WMoNi14 (P4/mmm)
functional: r2SCAN
computed band gap with SOC: 0.00 eV

tetragonal MgHfPt intermetallic (P4/nmm, no. 129)
functional: r2SCAN
computed band gap with SOC: 0.00 eV

GdNpSe4 (Imm2)
functional: r2SCAN+rVV10
computed band gap with SOC: 0.00 eV

Hf0.233Ti0.767S3 (P21/m), random alloy
functional: HSE06
computed band gap with SOC: 1.26 eV
computed direct band gap: 1.28 eV
computed Eg bowing factor: 0.21 eV

monoclinic mercury arsenide (HgAs2) (C2/m, no. 12)
functional: HSE06
computed band gap with SOC: 0.00 eV

monoclinic La2Pt2Al intermetallic (C2/c, no. 15)
functional: r2SCAN
computed band gap with SOC: 0.00 eV

orthorhombic FePd2Pt3 intermetallic (Cmmm, no. 65)
functional: r2SCAN
computed band gap with SOC: 0.00 eV